First-principles data

intermetallic V₇In (I4/mmm, #139) (face: (0 0 1)) was studied in DFT-PBEsol, where its average surface energy of the equilibrium crystal shape equals 2.33 J/m^2, its fractional area of the dominant set of symmetry-equivalent faces on the Wulff polyhedron equals 22 %, its equilibrium crystal shape (ECS) flatness equals 1.12, its elongation of the equilibrium crystal habit equals 1, its degree of sphericity of the equilibrium crystal habit equals 0.96 and its 5 nm particle formation energy equals 0.311 eV atom⁻¹.
intermetallic Fe₃Pd₄ (I4/mmm, #139) was studied in DFT-r2SCAN, where its average surface energy of the equilibrium crystal shape equals 1.73 J/m^2, its fractional area of the dominant set of symmetry-equivalent faces on the Wulff polyhedron equals 37 %, its equilibrium crystal shape (ECS) flatness equals 1.22, its elongation of the equilibrium crystal habit equals 1, its degree of sphericity of the equilibrium crystal habit equals 0.95 and its 5 nm particle formation energy equals 0.056 eV atom⁻¹.